DFT results

We ran r2SCAN+rVV10, harmonic on Ag₂HgGeTeS₃ (P1) (element: Ge) and found that its ratio of the lowest phonon gap's upper edge to its lower (1 if there is no gap) by r2SCAN is 1.08, its zero-point energy by r2SCAN is 28.7 meV per atom, its vibrational entropy at 298 K by r2SCAN is 330.4 J/(mol K), its mean frequency of Ge's vibrations by r2SCAN is 196 cm⁻¹, its mean force constant of Ge by r2SCAN is 217 N/m and its root-mean-square displacement of Ge along one axis at 0 K by r2SCAN is 0.0435 Å.
When NiPtF₆ (R3̄) is calculated with harmonic phonons (r2SCAN, with PBEsol+U's Born charges), the ratio of the lowest phonon gap's upper edge to its lower (1 if there is no gap) by r2SCAN is 1.4, the zero-point energy by r2SCAN is 58.2 meV per atom, the vibrational entropy at 298 K by r2SCAN is 176.0 J/(mol K) and the harmonic heat capacity at 298 K by r2SCAN is 160.8 J/(mol K).
When Mn₃Co₃Ga₂ (P4̄m2) is calculated with r2SCAN, harmonic, the ratio of the lowest phonon gap's upper edge to its lower (1 if there is no gap) by r2SCAN is 1, the zero-point energy by r2SCAN is 38.5 meV per atom, the vibrational entropy at 298 K by r2SCAN is 219.2 J/(mol K) and the harmonic heat capacity per volume at 298 K by r2SCAN is 3.13 MJ/(m³·K).
We ran r2SCAN, harmonic on ThMn7Pt24 (Pm-3m) and found that its ratio of the lowest phonon gap's upper edge to its lower (1 if there is no gap) by r2SCAN is 1, its zero-point energy by r2SCAN is 24.3 meV per atom and its vibrational entropy at 298 K by r2SCAN is 1242 J/(mol K).
When SrZn₂O₃ (Cmc2₁) is calculated with r2SCAN, harmonic, the ratio of the lowest phonon gap's upper edge to its lower (1 if there is no gap) by r2SCAN is 1.11, the zero-point energy by r2SCAN is 53.2 meV per atom and the vibrational entropy at 298 K by r2SCAN is 148.8 J/(mol K).
We ran r2SCAN, harmonic on FePd7Be8 (Pm-3m) and found that its ratio of the lowest phonon gap's upper edge to its lower (1 if there is no gap) by r2SCAN is 1.49, its zero-point energy by r2SCAN is 54.1 meV per atom and its vibrational entropy at 298 K by r2SCAN is 358 J/(mol K).
We ran r2SCAN, harmonic on YScO3 (Pnma) and found that its ratio of the lowest phonon gap's upper edge to its lower (1 if there is no gap) by r2SCAN is 1.05, its zero-point energy by r2SCAN is 63.1 meV per atom and its vibrational entropy at 298 K by r2SCAN is 95.5 J/(mol K).
We ran r2SCAN, harmonic on CaScO(BO₃) (Pnma) and found that its ratio of the lowest phonon gap's upper edge to its lower (1 if there is no gap) by r2SCAN is 1.02, its zero-point energy by r2SCAN is 87.2 meV per atom and its vibrational entropy at 298 K by r2SCAN is 112.7 J/(mol K).
We ran r2SCAN+rVV10, harmonic on LuOF (P21/c) (element: F) and found that its ratio of the lowest phonon gap's upper edge to its lower (1 if there is no gap) by r2SCAN is 1.08, its zero-point energy by r2SCAN is 55.1 meV per atom, its vibrational entropy at 298 K by r2SCAN is 69.3 J/(mol K), its mean frequency of F's vibrations by r2SCAN is 274 cm⁻¹, its mean force constant of F by r2SCAN is 99 N/m and its root-mean-square displacement of F along one axis at 0 K by r2SCAN is 0.0639 Å.
When LaNiZn (C2/m) is calculated with r2SCAN, harmonic, the ratio of the lowest phonon gap's upper edge to its lower (1 if there is no gap) by r2SCAN is 1.07, the zero-point energy by r2SCAN is 22.1 meV per atom and the vibrational entropy at 298 K by r2SCAN is 125.4 J/(mol K).
When K3As2Te4 (P21/c) is calculated with r2SCAN, harmonic, the ratio of the lowest phonon gap's upper edge to its lower (1 if there is no gap) by r2SCAN is 1.08, the zero-point energy by r2SCAN is 18.3 meV per atom and the vibrational entropy at 298 K by r2SCAN is 442.8 J/(mol K).
When Li₂ZrN₂ (P3̄m1) (element: N) is calculated with r2SCAN, harmonic, the ratio of the lowest phonon gap's upper edge to its lower (1 if there is no gap) by r2SCAN is 1, the zero-point energy by r2SCAN is 77.4 meV per atom, the vibrational entropy at 298 K by r2SCAN is 71.0 J/(mol K), the mean frequency of N's vibrations by r2SCAN is 475 cm⁻¹, the mean force constant of N by r2SCAN is 196 N/m and the root-mean-square displacement of N along one axis at 0 K by r2SCAN is 0.0525 Å.
When La₃Ag₄Sn₄ (Immm) is calculated with r2SCAN, harmonic, the ratio of the lowest phonon gap's upper edge to its lower (1 if there is no gap) by r2SCAN is 1, the zero-point energy by r2SCAN is 18.8 meV per atom and the vibrational entropy at 298 K by r2SCAN is 495 J/(mol K).
When ErCo3Ga2 (P6/mmm) is calculated with r2SCAN, harmonic, the ratio of the lowest phonon gap's upper edge to its lower (1 if there is no gap) by r2SCAN is 1, the zero-point energy by r2SCAN is 30.8 meV per atom and the vibrational entropy at 298 K by r2SCAN is 201.6 J/(mol K).
When BaZnF₄ (Cmc2₁) is calculated with r2SCAN+rVV10, harmonic, the ratio of the lowest phonon gap's upper edge to its lower (1 if there is no gap) by r2SCAN is 1.02, the zero-point energy by r2SCAN is 41.2 meV per atom and the vibrational entropy at 298 K by r2SCAN is 174.6 J/(mol K).
We ran harmonic phonons (r2SCAN, with PBEsol+U's Born charges) on post-perovskite NaNiF₃ and found that its ratio of the lowest phonon gap's upper edge to its lower (1 if there is no gap) by r2SCAN is 1, its zero-point energy by r2SCAN is 49.0 meV per atom, its vibrational entropy at 298 K by r2SCAN is 116.5 J/(mol K), its harmonic heat capacity at 298 K by r2SCAN is 107.5 J/(mol K) and its harmonic heat capacity per volume at 298 K by r2SCAN is 3.26 MJ/(m³·K).